First-principles data

| Compound | Symmetry | Method | Result |
|---|---|---|---|
| CrB-type YSi | Cmcm | DFT (r2SCAN) | unit-cell volume (Z = 4) 173.8 Å³ |
| Pb₂CdSnSe₄ | #160 | BLYP | unit-cell volume (hexagonal axes, Z = 3) 750.2 Å³ |
| Sr₂UMgO₆ | #225 | PET-OMat-S (machine-learned potential) | unit-cell volume (40 atoms) 570.9 Å³; volume per atom 14.27 Å³ |
| Au₃In | #69 | PET-OMat-S (machine-learned potential) | unit-cell volume 302.6 Å³; number of atoms in the cell 16 |
| YNbO4 | P21 | DFT (PBE) | unit-cell volume (12 atoms) 146.2 Å³ |
| bcc Fe | - | MEAM (force field) | unit-cell volume 23.48 Å³; number of atoms in the cell 2 |
| Si5Ge11 | P3m1 | DFT (r2SCAN) | unit-cell volume 349.2 Å³; number of formula units Z 1 |
| SbAsO₄ | #20 | hybrid DFT (HSE06) | unit-cell volume (Z = 4) 390.7 Å³ |